crystal; space group; system; method; remark; result
monoclinic Am2AuP2O; #12; -; r2SCAN meta-GGA; -; electronic density of states N(EF) with SO coupling 0.74 per eV per atom
monoclinic hafnium trisulfide; #11; uniaxial [100] strain of +3%; PET-OMat-S+D3(BJ) (machine-learned potential); -; lowest optical phonon frequency at Γ (imaginary shown as negative) 59.78 cm-1
tetragonal Sr3BN3; #123; boron antisite on the nitrogen site, Wyckoff site 2g, x = 0, y = 0, z = 0.34; HSE06 hybrid DFT; further charges may be stable; "trap level Et − Ev (2-/-) 0.80 eV; trap depth Ec − Et (2-/-) 0.53 eV"
Ti6Nb3NiPd2; Cmmm; -; DFT (PBEsol); -; lowest optical phonon frequency at Γ (imaginary shown as negative) 82.51 cm-1